Computed values

* GaZrF₅ (No. 14): DFT (r2SCAN) electron Frohlich coupling 9.94, hole Frohlich coupling 15.2, mean longitudinal polar phonon 44 meV
* NbMoN (No. 157): MACE-MPA-0 (machine-learned potential) formation energy -0.58 eV/atom
* amorphous Fe48Co22Ni19P11: DFT (r2SCAN) (remark: a learned potential made the glass) harmonic heat capacity (100 K) 0.242 J/(g K), harmonic heat capacity (150 K) 0.331 J/(g K), harmonic heat capacity (200 K) 0.377 J/(g K), harmonic heat capacity (250 K) 0.403 J/(g K), harmonic heat capacity (300 K) 0.419 J/(g K), harmonic heat capacity (400 K) 0.435 J/(g K)
* TiNb₂Mo₂N₅ (No. 156): PET-OMAD-S (machine-learned potential) lowest optical phonon at the zone centre (negative if imaginary) 97.22 cm⁻¹
* Li₅MgIn₂ (No. 166): DFT (r2SCAN) shear modulus 22 GPa, Young's modulus 52 GPa
* Mn₂FeCoAl₈ (No. 139): PET-OMat-S (machine-learned potential) volume 13.1 Å³/atom
* La₂USe₅ (No. 62): r2SCAN+rVV10 formation energy -2.10 eV/atom
* Cd₂Hg₂SSeTe₂ (No. 35): optB88-vdW (remark: without LO-TO splitting) highest zone-center phonon frequency 234 cm-1
* Cs3KRb2O6 (Imm2): hybrid DFT (HSE06) calculated smallest direct gap 3.217 eV, hole mass (harmonic mean over directions) 2.145 m_e
* Tl₂Bi₂NpS₆ (No. 12): r2SCAN+rVV10 sizes of spin moments (with spin-orbit coupling, Np) 2.79 μB, net spin moment (with spin-orbit coupling) 2.88 μB per formula unit
* Cu₂TlAlSe₃S (No. 1): r2SCAN+SOC volume 22.6 Å³/atom
* BaBe(PO4)F (Cc): DFT (r2SCAN) static dielectric constant 10.1